Calculated properties

We ran DFT-PBE on Ti$_{8}$O$_{13}$ (space group R$\bar{3}$) and found that its conventional cell volume (hexagonal axes) is 736.8 Å³ and its number of formula units Z is 3.
When MgFe$_{2}$AsO$_{4}$ (space group C2/c) is calculated with r²SCAN+U, the conventional cell volume (Z = 4) is 359.0 Å³.
When BaAg$_{2}$PbSi (space group I4mm) is calculated with r²SCAN-L, the conventional cell volume is 254.9 Å³ and the number of formula units Z is 2.
We ran MACE-MPA-0 (machine-learned potential) on Y2SbTe (space group Fd-3m) and found that its conventional cell volume is 1907 Å³, its number of formula units Z is 16 and its volume per atom is 29.80 Å³.
When BaPt$_{5}$In$_{2}$ (space group Cmc2$_{1}$) is calculated with DFT-r2SCAN, the conventional cell volume is 663.7 Å³, the number of formula units Z is 4 and the volume per atom is 20.74 Å³.
When Re$_{3}$C$_{2}$ (space group R$\bar{3}$m) is calculated with DFT-r2SCAN, the conventional cell volume (hexagonal axes, 15 atoms) is 163.7 Å³.
When Ba3Tm4O9 (space group R3) is calculated with DFT-HSE06, the conventional cell volume (hexagonal axes) is 779.5 Å³ and the number of formula units Z is 3.
When B2 ScPt is calculated with PET-MAD-S 1.6 (machine-learned potential), the conventional cell volume is 35.30 Å³ and the number of formula units Z is 1.
When Pb₄SSeTe₂ (space group P4/mmm, no. 123) is calculated with DFT-PBEsol, the conventional cell volume is 243.6 Å³ and the number of formula units Z is 1.
We ran DFT-r2SCAN on FeRuGa$_{6}$ (space group Pmn2$_{1}$) and found that its conventional cell volume is 264.7 Å³ and its number of atoms in the cell is 16.
We ran DFT-r2SCAN on TaW$_{7}$ (space group R$\bar{3}$m) and found that its conventional cell volume (hexagonal axes, Z = 3) is 385.9 Å³.
We ran PET-OMATPES (a learned potential that was trained on r²SCAN), at its own relaxed structure and not DFT's on distorted-rutile niobium dioxide (space group I4$_{1}$/a) and found that its conventional cell volume is 1161 Å³ and its number of formula units Z is 32.
We ran DFT-PBEsol on hexagonal magnesium diboride and found that its conventional cell volume is 28.44 Å³, its number of formula units Z is 1 and its volume per atom is 9.480 Å³.
When IrAsTe (space group P2$_{1}$3) is calculated with PET-MAD-S 1.6 (machine-learned potential), the conventional cell volume (Z = 4) is 239.6 Å³.
We ran SOGGA11-X on CsAlSi (space group P$\bar{6}$m2) and found that its conventional cell volume is 97.70 Å³ and its number of formula units Z is 1.
When In2AlAs2Sb (space group P3m1) is calculated with DFT-PBEsol, the conventional cell volume (6 atoms) is 170.2 Å³ and the volume per atom is 28.37 Å³.